DFT results

YbAl2Si2 (space group P-3m1, trigonal)
functional: r2SCAN
plasma frequency ω_p: 2.96 eV
root-mean-square Fermi velocity: 4.42 ×10⁵ m/s
resistivity–mean free path product (ρλ): 28.1 ×10⁻¹⁶ Ω m²
lowest plasma frequency ω_p: 2.08 eV
plasma frequency along the direction where it is highest: 3.32 eV
ρ × λ (best axis): 24.4 ×10⁻¹⁶ Ω m²

YCoSi (space group Pnma, orthorhombic)
functional: r2SCAN
plasma frequency ω_p: 2.17 eV
root-mean-square Fermi velocity: 2.09 ×10⁵ m/s
resistivity–mean free path product (ρλ): 23.4 ×10⁻¹⁶ Ω m²
lowest plasma frequency ω_p: 1.80 eV
plasma frequency along the direction where it is highest: 2.61 eV
ρ × λ (best axis): 16.6 ×10⁻¹⁶ Ω m²

Sc4Pt3 (space group R-3, rhombohedral)
functional: r2SCAN
plasma frequency ω_p: 2.36 eV
root-mean-square Fermi velocity: 2.44 ×10⁵ m/s
resistivity–mean free path product (ρλ): 23.4 ×10⁻¹⁶ Ω m²
lowest plasma frequency ω_p: 2.25 eV
plasma frequency along the direction where it is highest: 2.42 eV
ρ × λ (best axis): 22.4 ×10⁻¹⁶ Ω m²

Nb2Mn3Ru (space group C2/m, monoclinic)
functional: r2SCAN
plasma frequency ω_p: 1.97 eV
root-mean-square Fermi velocity: 1.47 ×10⁵ m/s
resistivity–mean free path product (ρλ): 20.4 ×10⁻¹⁶ Ω m²
lowest plasma frequency ω_p: 1.66 eV
plasma frequency along the direction where it is highest: 2.12 eV
ρ × λ (best axis): 17.9 ×10⁻¹⁶ Ω m²

BaAu2GaGe (space group I-4m2, tetragonal)
functional: r2SCAN
plasma frequency ω_p: 5.13 eV
root-mean-square Fermi velocity: 7.35 ×10⁵ m/s
resistivity–mean free path product (ρλ): 14.7 ×10⁻¹⁶ Ω m²
lowest plasma frequency ω_p: 3.23 eV
plasma frequency along the direction where it is highest: 5.85 eV
ρ × λ (best axis): 11.5 ×10⁻¹⁶ Ω m²

NbVB4 (space group P6/mmm, hexagonal)
functional: r2SCAN
plasma frequency ω_p: 6.53 eV
root-mean-square Fermi velocity: 6.18 ×10⁵ m/s
resistivity–mean free path product (ρλ): 7.36 ×10⁻¹⁶ Ω m²
lowest plasma frequency ω_p: 6.42 eV
plasma frequency along the direction where it is highest: 6.58 eV
ρ × λ (best axis): 7.22 ×10⁻¹⁶ Ω m²

LaNi8Si3 (space group C2/c)
functional: r2SCAN
plasma frequency ω_p: 2.21 eV
root-mean-square Fermi velocity: 1.92 ×10⁵ m/s
resistivity–mean free path product (ρλ): 20.7 ×10⁻¹⁶ Ω m²
lowest plasma frequency ω_p: 1.97 eV
plasma frequency along the direction where it is highest: 2.41 eV
ρ × λ (best axis): 18.2 ×10⁻¹⁶ Ω m²

NpIr5P2 (space group Immm)
functional: r2SCAN
plasma frequency ω_p: 2.61 eV
root-mean-square Fermi velocity: 3.79 ×10⁵ m/s
resistivity–mean free path product (ρλ): 29.2 ×10⁻¹⁶ Ω m²
lowest plasma frequency ω_p: 1.80 eV
plasma frequency along the direction where it is highest: 3.28 eV
ρ × λ (best axis): 19.7 ×10⁻¹⁶ Ω m²